Simulation summary

Compound, Space group, Functional, Result
La8Y2Mg, C2/m, r2SCAN meta-GGA, mean Bader charge (La) 0.15 e; mean Bader charge (Y) -0.22 e; mean Bader charge (Mg) -0.76 e
CaNi6Sn6, Immm, r2SCAN meta-GGA, reflectance (450 nm) 48 %; reflectance (550 nm) 47 %; reflectance (633 nm) 48 %; reflectance (650 nm) 47 %
Cu5AuZnGa2, Cmc2_1, r2SCAN meta-GGA, volume 13.6 Å³ per atom
Ti4Fe3Ru, P4/mmm, r2SCAN meta-GGA, bulk modulus 211 GPa